DFT (r2SCAN) run on BaPdInSn2 (space group I4mm) finished: cell volume V (10 atoms) = 272.6 Å³, volume per atom = 27.26 Å³
vdW-DF3-opt2 run on Bi2OS2 (space group P4/nmm) finished: cell volume V (10 atoms) = 219.0 Å³
rVV10 run on Ni2CuTe6 (space group C2/m) finished: cell volume V = 437.1 Å³, number of formula units Z = 2, volume per atom = 24.28 Å³
DFT-PBEsol run on Al3GaS3Se3 (space group R3) finished: cell volume V (hexagonal axes, 30 atoms) = 566.6 Å³, volume per atom = 18.89 Å³
DFT (r2SCAN) run on quaternary Heusler CrFeCoGa (space group F-43m) (remark: doubtful: the cells may be in different spin or electronic states, so their differences needn't come from the stated change) finished: cell volume V (Z = 4) = 187.5 Å³
DFT (LDA) run on Al2B4As3Sb3 (space group P3m1) finished: cell volume V (12 atoms) = 222.1 Å³
DFT (r2SCAN) run on wurtzite InN finished: cell volume V (Z = 2) = 62.55 Å³, volume per atom = 15.64 Å³
DFT (r2SCAN) run on Au2In3Sn (space group R3m) finished: cell volume V (hexagonal axes, Z = 3) = 432.8 Å³
WC run on Ag2RhCu (space group P4mm) finished: cell volume V = 58.82 Å³, number of formula units Z = 1
r2SCAN+rVV10 run on Cu4MoWSe8 (space group I-4m2) finished: cell volume V = 668.7 Å³, number of formula units Z = 2, volume per atom = 23.88 Å³
DFT (LDA) run on MoGeSi (space group Pmn21) finished: cell volume V = 173.2 Å³, number of formula units Z = 4, volume per atom = 14.44 Å³
DFT-PBEsol run on BaCoGa6 (space group P4/mmm) finished: cell volume V (Z = 1) = 149.0 Å³, volume per atom = 18.62 Å³